DFT results

When Sn2TaSe4Te2 (No. 12) is calculated with HSE06+D3(BJ), the volume of the unit cell is 459.0 Å³ and the number of formula units Z is 2.
We ran r2SCAN meta-GGA on PtAlGe (F-43m) and found that its volume of the unit cell is 208.1 Å³, its number of atoms in the cell is 12 and its volume per atom is 17.34 Å³.
When K3TaTe4 (No. 36) is calculated with DFT (PBE), the volume of the unit cell (Z = 4) is 1313 Å³.
We ran DFT (PBEsol) on NaLuO2 (No. 164) and found that its volume of the unit cell (4 atoms) is 53.76 Å³.
When SmV6In2Ga4 (No. 71) is calculated with DFT (PBE), the volume of the unit cell is 451.9 Å³ and the number of atoms in the cell is 26.
When La2ScZn (No. 99) is calculated with N12, the volume of the unit cell (Z = 1) is 109.8 Å³.
When Ga5V4O16(PO4)·H2O (P1) is calculated with r2SCAN meta-GGA, the volume of the unit cell is 547.5 Å³ and the number of formula units Z is 1.
When In2TiO5 (No. 62) is calculated with HSE06 hybrid DFT, the volume of the unit cell is 378.2 Å³ and the number of formula units Z is 4.
We ran SevenNet-0 (machine-learned potential) on SrTi2HfO6 (No. 155) and found that its volume of the unit cell (hexagonal axes, Z = 3) is 353.1 Å³.
When Sn2GeS3 (No. 164) is calculated with DFT-LDA, the volume of the unit cell (Z = 1) is 128.5 Å³ and the volume per atom is 21.42 Å³.
We ran r2SCAN meta-GGA on Cu2Al3 (No. 164) and found that its volume of the unit cell (Z = 1) is 72.67 Å³.
When chalcopyrite AgFeSe2 (No. 122) is calculated with r2SCAN meta-GGA, the volume of the unit cell (Z = 4) is 384.3 Å³ and the volume per atom is 24.02 Å³.
When Mg2SiO4 (No. 36) is calculated with HSE06 hybrid DFT, the volume of the unit cell is 242.0 Å³ and the number of atoms in the cell is 28.
We ran DFT (PBE) on Sr2ZrTiO6 (Pmm2) and found that its volume of the unit cell is 136.2 Å³ and its number of formula units Z is 1.
We ran r2SCAN+D4 on Li6PO5F (No. 216) and found that its volume of the unit cell is 526.5 Å³, its number of atoms in the cell is 52 and its volume per atom is 10.12 Å³.
We ran DFT (PBE) on fluorite-type SrCl2 and found that its volume of the unit cell is 347.5 Å³ and its number of atoms in the cell is 12.
We ran MACE-MPA-0 (machine-learned potential) on Hf3CrN4 (No. 12) and found that its volume of the unit cell is 176.2 Å³ and its number of formula units Z is 2.
We ran HSE06 hybrid DFT on ZrNbW2N2 (Amm2) and found that its volume of the unit cell (12 atoms) is 159.9 Å³ and its volume per atom is 13.32 Å³.
When LaPtTe (P-6m2) is calculated with HSE06 hybrid DFT, the volume of the unit cell (3 atoms) is 75.51 Å³ and the volume per atom is 25.17 Å³.
When RuRh2In2Ga (I4/mmm) is calculated with PET-OMat-S (machine-learned potential), the volume of the unit cell is 383.6 Å³ and the number of formula units Z is 4.
When Sr2HfSnO6 (No. 127) is calculated with MACE-MPA-0 (machine-learned potential), the volume of the unit cell (20 atoms) is 275.7 Å³.
We ran PET-MAD-S 1.6 (machine-learned potential) on Ta2NbRu3 (No. 123) and found that its volume of the unit cell (6 atoms) is 95.36 Å³.
We ran MACE-MPA-0 (machine-learned potential) on cubic Ag2O (No. 224) and found that its volume of the unit cell (Z = 2) is 112.9 Å³.
When Y3Cu2Ag (No. 123) is calculated with HISS+SOC, the volume of the unit cell is 134.3 Å³ and the number of atoms in the cell is 6.
We ran r2SCAN+D4 on HSBr (P21) and found that its volume of the unit cell is 123.3 Å³ and its number of atoms in the cell is 6.
We ran r2SCAN meta-GGA on K3Cr2VSe6 (No. 12) and found that its volume of the unit cell (Z = 2) is 568.1 Å³.
When MgIrSn2 (Cmcm) is calculated with PET-OMat-S (machine-learned potential), the volume of the unit cell (Z = 4) is 334.4 Å³.
When Fe2CoNi (No. 123) is calculated with EAM (force field), the volume of the unit cell is 45.81 Å³ and the number of formula units Z is 1.
When SmNbO4 (No. 13) is calculated with r2SCAN meta-GGA, the volume of the unit cell is 153.7 Å³ and the number of atoms in the cell is 12.
We ran r2SCAN meta-GGA on Sc2NiOs3 (No. 166) and found that its volume of the unit cell (hexagonal axes) is 284.0 Å³ and its number of formula units Z is 3.
We ran r2SCAN meta-GGA on In8Ge7O24(CO4) (No. 8) and found that its volume of the unit cell (Z = 2) is 1102 Å³.
We ran DFT (PBE) on Ni3Ti-type HfPd3 and found that its volume of the unit cell is 258.2 Å³ and its number of formula units Z is 4.